DFT results

Q: What does r2SCAN+D3(BJ) give for C18H4F4N4S4 (P-1, #2) (pressure: 1.5 GPa) (remark: doubtful)?
A: The average electron effective mass is 1.64 m_e.

Task: estimate the rev-vdW-DF2 result for dimorphite (tetraarsenic trisulfide) (Pnma, #62) (pressure: 1.5 GPa).
Answer: average electron effective mass 0.72 m_e

Task: estimate the r2SCAN+rVV10 result for Ba3Sc2S6 (I4/mmm, #139).
Answer: average electron effective mass 0.99 m_e

Q: What does PBEsol+D3(BJ) give for Al4GaNP4 (Imm2, #44) (+2% [001] uniaxial strain)?
A: The average electron effective mass is 0.19 m_e.

Task: estimate the SCAN result for CaTiIrGa (F-43m, #216).
Answer: average electron effective mass 0.96 m_e

Task: estimate the r2SCAN+rVV10 result for antifluorite dipotassium telluride.
Answer: average electron effective mass 0.32 m_e

Q: What does HSE06 give for β-RbCuC2?
A: The average electron effective mass is 0.53 m_e.

Q: What does r2SCAN+U give for schafarzikite (FeSb2O4)?
A: The average electron effective mass is 1.20 m_e.

Task: estimate the r²SCAN result for Cs4PdGe2O7 (P-1, #2).
Answer: average electron effective mass 3.60 m_e

Q: What does r2SCAN+rVV10 give for Cs2IBr (R-3m)?
A: The average electron effective mass is 0.37 m_e.

Q: What does r²SCAN give for Na2TlNbO4 (I-42m)?
A: The average electron effective mass is 0.65 m_e.

Task: estimate the r2SCAN+rVV10 result for ordered Cs0.5K1.5TlBr3 (C2/m, #12).
Answer: average electron effective mass 0.72 m_e